| Crystal | Symmetry | Functional | Result |
|---|---|---|---|
| uranium nitride (U3N5) | #15 | r2SCAN meta-GGA | unit cell volume 455.0 Å³; number of formula units Z 4; volume per atom 14.22 Å³ |
| InGa3Se3S | #156 | PBE+D3(BJ) | unit cell volume (8 atoms) 198.4 Å³ |
| SrAgBi intermetallic | #216 | BLYP | unit-cell volume (12 atoms) 402.1 Å³ |
| ZnS | P3m1 | PET-OMAD-S (machine-learned potential) | volume of the unit cell 384.5 Å³; number of atoms in the cell 20 |